Computed values

monoclinic Cu3 Ga1 In2 O6 (C2/m)
functional: PET-OMat-S (machine-learned potential)
volume of the unit cell (24 atoms): 317.3 Å³

Y3Au2Ag (P4/mmm)
functional: HISS+SOC
volume of the unit cell (Z = 1): 141.0 Å³

spinel MnFe$_{2}$O$_{4}$ (Fd-3m)
functional: r2SCAN+U
volume of the unit cell (Z = 8): 621.0 Å³

tetragonal Be1 Hg3 Te4 (I-42m)
functional: DFT-r2SCAN
volume of the unit cell (16 atoms): 506.5 Å³

wolframite-type InTaO$_{4}$
functional: PET-OMAD-S (machine-learned potential)
volume of the unit cell (Z = 2): 145.0 Å³

trigonal Gd2 Mg2 O5 (P-3m1)
functional: DFT-r2SCAN
volume of the unit cell (Z = 1): 117.5 Å³

CaNiIn2 (Cmcm)
functional: DFT-HSE06
volume of the unit cell: 342.8 Å³
number of formula units Z: 4

tetragonal Cu1 Fe2 In1 S4 (I-42m)
functional: DFT-PBEsol
volume of the unit cell (16 atoms): 301.9 Å³

hexagonal Ca1 Cu5 (P6/mmm)
functional: DFT-r2SCAN
volume of the unit cell (6 atoms): 88.46 Å³

TaMo8 (I4/mmm)
functional: EAM (force field)
volume of the unit cell: 284.9 Å³
number of formula units Z: 2

Cd2Zn3Se4Te (Imm2)
functional: vdW-DF-C09
volume of the unit cell: 526.2 Å³
number of formula units Z: 2

tetragonal N2 Te1 Zn4 (I-4)
functional: DFT-r2SCAN
volume of the unit cell (14 atoms): 285.7 Å³
volume per atom: 20.41 Å³

rhombohedral Bi1 Ce2 Sb1 (R-3m)
functional: DFT-PBEsol
volume of the unit cell (hexagonal axes): 378.6 Å³
number of atoms in the cell: 12
volume per atom: 31.55 Å³

Hf2Ge (P63/mmc)
functional: r2SCAN+rVV10
volume of the unit cell: 111.8 Å³
number of formula units Z: 2

cubic Co2 Mn1 Nb1 (Fm-3m)
functional: DFT-r2SCAN
volume of the unit cell (16 atoms): 212.2 Å³
volume per atom: 13.26 Å³

Ca3ZnCd3 (Imm2)
functional: BEEF-vdW
volume of the unit cell (14 atoms): 399.1 Å³

orthorhombic Au1 Rb3 Sn4 (Pmmn)
functional: DFT-r2SCAN
volume of the unit cell (Z = 2): 636.2 Å³

rhombohedral Ga1 N7 Sc6 (R-3m)
functional: PET-OMAD-S (machine-learned potential)
volume of the unit cell (hexagonal axes, 42 atoms): 457.1 Å³

MgMoB4 (P6/mmm)
functional: DFT-r2SCAN
volume of the unit cell (6 atoms): 54.30 Å³

hexagonal Na1 S2 Ta1 (P6$_{3}$/mmc)
functional: DFT-r2SCAN
volume of the unit cell (Z = 2): 141.2 Å³

monoclinic Al2 As2 Ga2 In1 Sb3 (Cm)
functional: SevenNet-l3i5 (machine-learned potential)
volume of the unit cell: 570.0 Å³
number of formula units Z: 2

rhombohedral In3 S4 Ta2 (R-3m)
functional: vdW-DF3-opt2
volume of the unit cell (hexagonal axes): 581.0 Å³
number of formula units Z: 3

tetragonal Au1 Pd1 (I4$_{1}$/amd)
functional: DFT-r2SCAN
volume of the unit cell: 129.4 Å³
number of formula units Z: 4

CsNa2BiBr6 (R3)
functional: DFT-r2SCAN
volume of the unit cell (hexagonal axes, Z = 3): 1065 Å³
volume per atom: 35.49 Å³